Calculated properties

AlAgSiSe$_{4}$ (I$\bar{4}$) was studied in MACE-MPA-0 (machine-learned potential), where its ΔH$_{f}$ equals -0.54 eV per atom.
Al$_{3}$Ni$_{2}$Er (P6/mmm) was studied in r2SCAN, where its average net Bader charge per Er atom equals 1.58 e, its average net Bader charge per Ni atom equals -2.56 e and its average net Bader charge per Al atom equals 1.18 e.
FeSeBr$_{7}$ (Pc) was studied in r2SCAN+U+rVV10, where its bulk/shear modulus ratio equals 2.62, its compressional wave velocity equals 2.10 km/s, its transverse wave speed c$_{T}$ equals 1.06 km/s, its average sound velocity equals 1.19 km/s, its Debye temperature equals 110 K and its κ$_{min}$ equals 0.23 W m-1 K-1.
Within r2SCAN, Hf$_{2}$NpCa$_{3}$N$_{6}$ (C2/m) is found to have an EFG V$_{zz}$ (Hf) of 9.55 ×10²¹ V/m², an EFG asymmetry (Hf) of 0.90, a magnitude of the Hf quadrupole coupling constant of 778 MHz and a highest Hf NQR frequency of 152 MHz.
Within r2SCAN, Sn$_{3}$PtLa$_{2}$ (Cm) is found to have a number of electrons in occupied 5s states per Sn atom of 1.4, a band center ε_5s − E$_{F}$ of occupied Sn states of -7.51 eV, a number of electrons in occupied 5p states per Sn atom of 2.6 and a band center ε_5p − E$_{F}$ of occupied Sn states of -2.74 eV.
Within r2SCAN+rVV10 shifted to the HSE06 gap, PtTl$_{2}$Cl$_{6}$ (Fm$\bar{3}$m) is found to have a direct optical absorption coefficient α at λ = 589 nm of 0.00 per μm and an ideal solar cell efficiency for a 0.5 μm thick absorber with direct absorption only of 3.5 %.
Within r2SCAN+U, Sr$_{2}$CoSe$_{2}$O$_{6}$Cl$_{2}$ (P2$_{1}$/c) is found to have a mean Sr Bader volume of 17.4 Å^3, a mean Co Bader volume of 9.7 Å^3, a mean Se Bader volume of 15.0 Å^3, a mean Cl Bader volume of 27.3 Å^3 and a mean O Bader volume of 14.0 Å^3.
Within HSE06, Sn3Te3Se (P21/m) is found to have a theoretical E$_{g}$^SOC of 0.00 eV.
Electron transport in ordered Mg$_{0.5}$Cd$_{0.5}$SiAs$_{2}$ (I$\bar{4}$) was studied in HSE06 + spin-orbit coupling, where its maximum S²σ/τ at room temperature for abs(S) ≥ 100 μV/K equals 3.2 ×10¹⁰ W/(m K² s) and its maximum S²σ/τ at 600 K for abs(S) ≥ 100 μV/K equals 39 ×10¹⁰ W/(m K² s).
Ru(0001) on PbWO$_{4}$(101) was studied in r2SCAN+rVV10 (remark: this method failed a lab check: a work of adhesion's change between two substrates), where its separation work equals 1.01 J/m^2, its adhesion energy W$_{ad}$ (capped at twice the metal's surface energy) equals 1.01 J/m^2 and its θ$_{c}$ equals 134 °.
Within r2SCAN, ZnGdAsO (P4/nmm) is found to have a bulk modulus K of 81 GPa.
Within r2SCAN, SrAg$_{3}$Cs$_{4}$F$_{12}$ (Im$\bar{3}$m) is found to have a Fermi-level density of states of 0.12 per eV per atom.
The Ru 3d5/2 core level of FeSi-type RuGe was studied in HSE06, where its core-level binding energy referenced to the VBM equals 278.00 eV.
BiLuO$_{4}$ (P2$_{1}$/c) was studied in r2SCAN, where its mean Lu Bader volume equals 11.9 Å^3, its mean Bi Bader volume equals 12.7 Å^3 and its mean O Bader volume equals 13.5 Å^3.
F substituting for O (6-fold site) in IrMgNa$_{2}$O$_{4}$ (P2/m) (site fraction 1/16) was studied in r2SCAN, where its electronic density of states near the Fermi level (within about 0.4 eV) equals 0.291 states/eV per atom, its electron spin polarization in an energy window around E$_{F}$ equals -58.44 %, its total spin magnetic moment of the cell equals 2.994 Bohr magnetons and its max. atomic spin moment m$_{s}$ equals 0.497 Bohr magnetons.
Within r2SCAN+rVV10, the (11-20) surface of LaPbSbO6 (P312) (8.2 Å film) is found to have a theoretical E$_{g}$ (direct) of 2.116 eV.